DFT results

Within PBEsol+DMFT, V2Ru2Pt3Au (Fmmm) is found to have an electronic heat capacity coefficient γ of 28.672 mJ/(mol K²). tetragonal BaRu2AsP (I4mm) was studied in PBEsol+DMFT, where its electronic heat capacity coefficient γ equals 4.625 mJ/(mol K²). tetragonal NiAgBi4 (P4/mmm) was studied in PBEsol+DMFT, where its electronic heat capacity coefficient γ equals 6.822 mJ/(mol K²). Within PBEsol+DMFT, orthorhombic TaMoCo5Pt (Amm2) is found to have an electronic heat capacity coefficient γ of 34.912 mJ/(mol K²).